{"formula": "GdCeO2Te", "sg": "I4mm", "xc": "r2SCAN", "volume of the unit cell (10 atoms) [Å³]": 206.7, "volume per atom [Å³]": 20.67}
{"formula": "Na4Ge2S5", "sg": "P-1", "xc": "r2SCAN", "volume of the unit cell (Z = 2) [Å³]": 487.7, "volume per atom [Å³]": 22.17}
{"formula": "PdRuMoO6", "sg": "P42nm", "xc": "r2SCAN", "volume of the unit cell [Å³]": 199.4, "number of formula units Z": 2}
{"formula": "Ga2La2Br", "sg": "R-3m", "xc": "PBE", "volume of the unit cell (hexagonal axes, 15 atoms) [Å³]": 400.4, "volume per atom [Å³]": 26.69}
{"formula": "Li2HfF6", "sg": "P-31m", "xc": "SevenNet-l3i5 (machine-learned potential)", "volume of the unit cell [Å³]": 102.5, "number of formula units Z": 1}
{"formula": "CuMo2Ti3", "sg": "P-3m1", "xc": "PBEsol", "volume of the unit cell [Å³]": 88.63, "number of formula units Z": 1}
{"formula": "AmPuO3", "sg": "Pnma", "xc": "r2SCAN+U", "volume of the unit cell [Å³]": 311.8, "number of atoms in the cell": 20}
{"formula": "SbScAl2O6", "sg": "R3", "xc": "PBEsol", "volume of the unit cell (hexagonal axes, 30 atoms) [Å³]": 308.6, "volume per atom [Å³]": 10.29}